First-principles data

Rb4OsO4 [#12]
functional: r2SCAN
energy above the convex hull: 0.0 meV atom⁻¹
E_coh: 3.91 eV/atom
ρ: 5.11 g/cm3
formation energy per atom including spin-orbit coupling: -1.411 eV/atom

LuWO4Cl [#2]
functional: r2SCAN
average net Bader charge per Lu atom: 2.29 e
average net Bader charge per W atom: 3.01 e
average net Bader charge per O atom: -1.14 e
average net Bader charge per Cl atom: -0.75 e

SrIrIO6 [#149]
functional: r2SCAN
average Bader volume of Sr: 17.7 Å3
average Bader volume of Ir: 13.5 Å3
average Bader volume of I: 9.8 Å3
average Bader volume of O: 14.6 Å3

Sr2Au3Sn5 [#72]
functional: r2SCAN
ΔHf: -0.5 eV/atom

Ti5FeIr4 [#123]
functional: r2SCAN
average interband contribution to Im(ε) in the 800–2500 nm range: 31

Li2Pb3PuS6 [#12]
functional: r²SCAN shifted to the HSE06 gap
calculated offset of the absorption onset above the band gap: 0.25 eV
direct optical absorption onset E_onset at 10 μm⁻¹: 2.01 eV
α at 589 nm (direct transitions only): 13 per μm
limiting efficiency of a 0.5-micrometre-thick solar cell based on the direct absorption spectrum: 25.9 %

Sr5CoP4 [#12]
functional: r2SCAN
ρ: 3.50 g/cm3
formation energy ΔEcp relative to the most competing phases: 74 meV atom⁻¹
E_coh: 3.81 eV/atom

Nb3O5 [Cc]
functional: r2SCAN
4d orbital population per Nb atom (occupied states): 3.1
centre of gravity of the occupied Nb 4d states with respect to the top of the valence band: -3.99 eV
2p orbital population per O atom (occupied states): 4.9
centre of gravity of the occupied O 2p states with respect to the top of the valence band: -5.56 eV

DyCoIn5(100) slab [#123], terminated by half a layer of In, with DyCoIn2 beneath
functional: r2SCAN
surface formation energy: 1.1 J m-2

Sc2GaB2 [Cmmm]
functional: r2SCAN
imaginary part of the interband dielectric function at 0.5 eV: 35
imaginary part of the interband dielectric function at 0.75 eV: 35
imaginary part of the interband dielectric function at 1 eV: 22
imaginary part of the interband dielectric function at 1.25 eV: 17
imaginary part of the interband dielectric function at 1.5 eV: 14
imaginary part of the interband dielectric function at 2 eV: 13

FeNi9Ge2 [#123]
functional: r2SCAN
real relative permittivity (n² − k²) at 633 nm: -15
imaginary relative permittivity (2nk) at 633 nm: 30

LiYCdBr6 [#163]
functional: r²SCAN+rVV10
nearest-neighbour bond length d(Cd–Br): 2.78 angstrom
nearest-neighbour bond length d(Li–Br): 2.78 angstrom
nearest-neighbour bond length d(Y–Br): 2.79 angstrom

Pt5InAs [P4/mmm], holes
functional: HSE06 with spin–orbit coupling
Seebeck coefficient at 900 K and a carrier concentration of 1e+18 cm⁻³: -5 μV K⁻¹
Seebeck coefficient at 900 K and a carrier concentration of 1e+19 cm⁻³: -5 μV K⁻¹
Seebeck coefficient at 900 K and a carrier concentration of 1e+20 cm⁻³: -4 μV K⁻¹
Seebeck coefficient at 900 K and a carrier concentration of 1e+21 cm⁻³: 6 μV K⁻¹

YB3O6 [#72], yttrium self-interstitial (Y_{i}), under the most favorable growth conditions for the defect
functional: r²SCAN with HSE06 band edges
defect formation energy at the valence band maximum (q = +3): -4.17 eV
defect formation energy at the valence band maximum (q = +2): 0.10 eV
defect formation energy at the valence band maximum (q = +1): 3.31 eV
defect formation energy at the valence band maximum (q = 0): 8.40 eV
defect formation energy at the valence band maximum (q = -2): 19.63 eV
defect formation energy at the valence band maximum (q = -3): 25.63 eV

ZnCoTeO6 [#163]
functional: r²SCAN+U and HSE06
high-frequency dielectric constant ε∞: 5.36
lattice contribution to the permittivity ε_latt: 8.55
refractive index: 2.32
birefringence Δn: 0.444
reflectivity below the band gap: 0.157
electronic polarisability: 13.4 Å³ per formula unit

AuGeAs [#5]
functional: HSE06 with spin–orbit coupling
intrinsic conductivity per unit relaxation time (σ/τ) along the best-conducting principal axis at T = 300 K: 0.00049 ×10¹⁸ per Ω m s
intrinsic conductivity per unit relaxation time (σ/τ) along the best-conducting principal axis at T = 600 K: 0.15 ×10¹⁸ per Ω m s
intrinsic conductivity per unit relaxation time (σ/τ) along the best-conducting principal axis at T = 900 K: 1.4 ×10¹⁸ per Ω m s
σ2/τ (undoped, 300 K): 0.00033 ×10¹⁸ per Ω m s
σ2/τ (undoped, 600 K): 0.087 ×10¹⁸ per Ω m s
σ2/τ (undoped, 900 K): 0.81 ×10¹⁸ per Ω m s

LaMgNiCd [Cmc21]
functional: r2SCAN
ΔHf: -0.3 eV/atom

MnGe [#191]
functional: r2SCAN
Drude plasma frequency: 4.50 eV
RMS Fermi velocity: 6.24 ×10⁵ m/s
resistivity–mean free path product (ρλ): 16.6 ×10⁻¹⁶ Ω m²
minimum plasma frequency: 3.23 eV
largest principal plasma frequency: 6.32 eV
figure of merit ρλ along the optimal transport axis: 9.87 ×10⁻¹⁶ Ω m²

KMo5O13 [P21]
functional: r²SCAN+U
EFG Vzz (K): -3.23 ×10²¹ V/m²
ηQ(K): 0.39
unsigned quadrupole coupling constant (QCC) of K: 4.72 MHz
highest nuclear quadrupole resonance frequency of potassium: 2.42 MHz

SrAg7F12 [Cm]
functional: r2SCAN
cell volume per atom: 15 Å3/atom

InGa3PSb3 [#156]
functional: HSE06
lowest zone-centre optic mode frequency (negative when imaginary): 33.97 cm⁻¹

MgSnAsP [I212121], Li on Mg's site, in the growth that favours it most
functional: r²SCAN+rVV10 with HSE06 band edges
formation energy for EF in the middle of the band gap: 0.82 eV

palmierite-type Ba3Nb2O8(01-15) slab, O-terminated, with 2 O beneath
functional: r2SCAN
shift of the outer O atoms toward the vacuum, relative to the slab midplane: -0.14 angstrom

Ag2In2GeS6 [#9]
functional: r2SCAN
4d orbital population per Ag atom (occupied states): 9.9
centre of gravity of the occupied Ag 4d states with respect to the top of the valence band: -2.57 eV
5s orbital population per In atom (occupied states): 1.0
centre of gravity of the occupied In 5s states with respect to the top of the valence band: -6.31 eV
5p orbital population per In atom (occupied states): 1.5
4s orbital population per Ge atom (occupied states): 1.2